Computed values

Nd2WO6 [P212121], at 600 K / DFT-r2SCAN / 50% quantile of the κ_L-weighted phonon frequency distribution for a 100 nm grain size: 47 cm⁻¹ / 90% quantile of the κ_L-weighted phonon frequency distribution for a 100 nm grain size: 138 cm⁻¹
NaCa3RuO6 [R-3c], at 600 K / DFT-r2SCAN / 50% quantile of the κ_L-weighted phonon frequency distribution for a 100 nm grain size: 90 cm⁻¹ / 90% quantile of the κ_L-weighted phonon frequency distribution for a 100 nm grain size: 310 cm⁻¹
BiTeO4 [C2], at 300 K / DFT-r2SCAN / 50% quantile of the κ_L-weighted phonon frequency distribution for a 100 nm grain size: 50 cm⁻¹ / 90% quantile of the κ_L-weighted phonon frequency distribution for a 100 nm grain size: 413 cm⁻¹
Eu2GeOsO8 [C2], at 600 K / DFT-r2SCAN / 50% quantile of the κ_L-weighted phonon frequency distribution for a 100 nm grain size: 62 cm⁻¹ / 90% quantile of the κ_L-weighted phonon frequency distribution for a 100 nm grain size: 147 cm⁻¹
Cu2MgO4 [R3m], at 600 K / DFT-r2SCAN / 50% quantile of the κ_L-weighted phonon frequency distribution for a 100 nm grain size: 86 cm⁻¹ / 90% quantile of the κ_L-weighted phonon frequency distribution for a 100 nm grain size: 223 cm⁻¹
V3AsTe3 [P63/m], at 300 K / DFT-r2SCAN / 50% quantile of the κ_L-weighted phonon frequency distribution for a 100 nm grain size: 53 cm⁻¹ / 90% quantile of the κ_L-weighted phonon frequency distribution for a 100 nm grain size: 119 cm⁻¹
BaSiO3 [C2/c], at 600 K / DFT-r2SCAN / 50% quantile of the κ_L-weighted phonon frequency distribution for a 100 nm grain size: 49 cm⁻¹ / 90% quantile of the κ_L-weighted phonon frequency distribution for a 100 nm grain size: 220 cm⁻¹
CrUSe3 [Pnma], at 300 K / DFT-r2SCAN / 50% quantile of the κ_L-weighted phonon frequency distribution for a 100 nm grain size: 41 cm⁻¹ / 90% quantile of the κ_L-weighted phonon frequency distribution for a 100 nm grain size: 129 cm⁻¹
SrB2S4 [P21/c], at 300 K / DFT-r2SCAN / 50% quantile of the κ_L-weighted phonon frequency distribution for a 100 nm grain size: 63 cm⁻¹ / 90% quantile of the κ_L-weighted phonon frequency distribution for a 100 nm grain size: 314 cm⁻¹
Ca2HfZrN4 [P2/m], at 300 K / DFT-r2SCAN / 50% quantile of the κ_L-weighted phonon frequency distribution for a 100 nm grain size: 153 cm⁻¹ / 90% quantile of the κ_L-weighted phonon frequency distribution for a 100 nm grain size: 344 cm⁻¹
OsSbTe [P21/c], at 300 K / DFT-r2SCAN / 50% quantile of the κ_L-weighted phonon frequency distribution for a 100 nm grain size: 87 cm⁻¹ / 90% quantile of the κ_L-weighted phonon frequency distribution for a 100 nm grain size: 147 cm⁻¹
wurtz-stannite Li2CdSiS4, at 300 K / DFT-r2SCAN / 50% quantile of the κ_L-weighted phonon frequency distribution for a 100 nm grain size: 46 cm⁻¹ / 90% quantile of the κ_L-weighted phonon frequency distribution for a 100 nm grain size: 147 cm⁻¹
MgSnTeO6 [P321], at 300 K / DFT-r2SCAN / 50% quantile of the κ_L-weighted phonon frequency distribution for a 100 nm grain size: 76 cm⁻¹ / 90% quantile of the κ_L-weighted phonon frequency distribution for a 100 nm grain size: 173 cm⁻¹
VSbSe3 [Pnma], at 300 K / r2SCAN+rVV10 / 50% quantile of the κ_L-weighted phonon frequency distribution for a 100 nm grain size: 53 cm⁻¹ / 90% quantile of the κ_L-weighted phonon frequency distribution for a 100 nm grain size: 114 cm⁻¹
Sr5Ag2O8 [I4/mmm], at 600 K / DFT-r2SCAN / 50% quantile of the κ_L-weighted phonon frequency distribution for a 100 nm grain size: 73 cm⁻¹ / 90% quantile of the κ_L-weighted phonon frequency distribution for a 100 nm grain size: 429 cm⁻¹
ThTe3 [P21/m], at 600 K / r2SCAN+rVV10 / 50% quantile of the κ_L-weighted phonon frequency distribution for a 100 nm grain size: 31 cm⁻¹ / 90% quantile of the κ_L-weighted phonon frequency distribution for a 100 nm grain size: 85 cm⁻¹
Y2MnScS6 [P21/c], at 300 K / DFT-r2SCAN / 50% quantile of the κ_L-weighted phonon frequency distribution for a 100 nm grain size: 65 cm⁻¹ / 90% quantile of the κ_L-weighted phonon frequency distribution for a 100 nm grain size: 216 cm⁻¹
Ba2CuPO [P21/m], at 300 K / DFT-r2SCAN / 50% quantile of the κ_L-weighted phonon frequency distribution for a 100 nm grain size: 46 cm⁻¹ / 90% quantile of the κ_L-weighted phonon frequency distribution for a 100 nm grain size: 114 cm⁻¹
CaNi2TeO6 [R3], at 600 K / r2SCAN+U / 50% quantile of the κ_L-weighted phonon frequency distribution for a 100 nm grain size: 79 cm⁻¹ / 90% quantile of the κ_L-weighted phonon frequency distribution for a 100 nm grain size: 178 cm⁻¹
SrNi2V2O8 [I41cd], at 300 K / r2SCAN+U / 50% quantile of the κ_L-weighted phonon frequency distribution for a 100 nm grain size: 57 cm⁻¹ / 90% quantile of the κ_L-weighted phonon frequency distribution for a 100 nm grain size: 244 cm⁻¹
brownmillerite Sr2MnGaO5, at 300 K / r2SCAN+U / 50% quantile of the κ_L-weighted phonon frequency distribution for a 100 nm grain size: 79 cm⁻¹ / 90% quantile of the κ_L-weighted phonon frequency distribution for a 100 nm grain size: 354 cm⁻¹
Sr2CuFeO3S [P4/nmm], at 300 K / DFT-r2SCAN / 50% quantile of the κ_L-weighted phonon frequency distribution for a 100 nm grain size: 114 cm⁻¹ / 90% quantile of the κ_L-weighted phonon frequency distribution for a 100 nm grain size: 416 cm⁻¹
ScWN3 [P21/m], at 300 K / DFT-r2SCAN / 50% quantile of the κ_L-weighted phonon frequency distribution for a 100 nm grain size: 101 cm⁻¹ / 90% quantile of the κ_L-weighted phonon frequency distribution for a 100 nm grain size: 306 cm⁻¹
Al2SiTe [I-42d], at 600 K / r2SCAN+rVV10 / 50% quantile of the κ_L-weighted phonon frequency distribution for a 100 nm grain size: 62 cm⁻¹ / 90% quantile of the κ_L-weighted phonon frequency distribution for a 100 nm grain size: 137 cm⁻¹
Ca2TiSnSi2O10 [P-1], at 300 K / DFT-r2SCAN / 50% quantile of the κ_L-weighted phonon frequency distribution for a 100 nm grain size: 114 cm⁻¹ / 90% quantile of the κ_L-weighted phonon frequency distribution for a 100 nm grain size: 383 cm⁻¹
AuGaO2 [R-3m], at 600 K / DFT-r2SCAN / 50% quantile of the κ_L-weighted phonon frequency distribution for a 100 nm grain size: 100 cm⁻¹ / 90% quantile of the κ_L-weighted phonon frequency distribution for a 100 nm grain size: 300 cm⁻¹
La3AsO3 [C2/m], at 600 K / DFT-r2SCAN / 50% quantile of the κ_L-weighted phonon frequency distribution for a 100 nm grain size: 61 cm⁻¹ / 90% quantile of the κ_L-weighted phonon frequency distribution for a 100 nm grain size: 170 cm⁻¹
MnFe2F6 [P42/mnm], at 300 K / r2SCAN+U / 50% quantile of the κ_L-weighted phonon frequency distribution for a 100 nm grain size: 87 cm⁻¹ / 90% quantile of the κ_L-weighted phonon frequency distribution for a 100 nm grain size: 200 cm⁻¹
Ba4InNbO8 [Cmmm], at 300 K / DFT-r2SCAN / 50% quantile of the κ_L-weighted phonon frequency distribution for a 100 nm grain size: 62 cm⁻¹ / 90% quantile of the κ_L-weighted phonon frequency distribution for a 100 nm grain size: 272 cm⁻¹
CsGdMo2O8 [P2/c], at 300 K / DFT-r2SCAN / 50% quantile of the κ_L-weighted phonon frequency distribution for a 100 nm grain size: 70 cm⁻¹ / 90% quantile of the κ_L-weighted phonon frequency distribution for a 100 nm grain size: 414 cm⁻¹
Sr4PBr5 [C2/m], at 300 K / r2SCAN+rVV10 / 50% quantile of the κ_L-weighted phonon frequency distribution for a 100 nm grain size: 50 cm⁻¹ / 90% quantile of the κ_L-weighted phonon frequency distribution for a 100 nm grain size: 124 cm⁻¹
SrCa4Se5 [C2/m], at 600 K / r2SCAN+rVV10 / 50% quantile of the κ_L-weighted phonon frequency distribution for a 100 nm grain size: 82 cm⁻¹ / 90% quantile of the κ_L-weighted phonon frequency distribution for a 100 nm grain size: 133 cm⁻¹